DFT results

1. Sr2Ir12Si7 [#174]: DFT-r2SCAN ε_2 at 3 eV excluding the intraband (Drude) term 15, ε_2 at 5 eV excluding the intraband (Drude) term 8.2
2. La3CuSiS7 [P63], S vacancy, site 6c at 0.12 0.59 0.28, in the growth that favours it most: r2SCAN with HSE06 band edges (remark: further charges may be stable) E_form (E_F at midgap) 1.46 eV
3. monoclinic ZrO2 [#14]: revPBE ΔH_f -3.25 eV/atom [observed: formation enthalpy -258.1 kcal/mol (monoclinic)]
4. Pt2CuB2 [I4/mmm]: DFT-r2SCAN intraband plasma frequency 5.60 eV, rms electron group velocity at E_F 8.72 ×10⁵ m/s, resistivity–mean free path product (ρλ) 14.2 ×10⁻¹⁶ Ω m², lowest plasma frequency ω_p 3.35 eV, maximum plasma energy ħω_p 6.43 eV, electrical resistivity times electron mean free path (ρ·λ) for transport along the best axis 10.8 ×10⁻¹⁶ Ω m²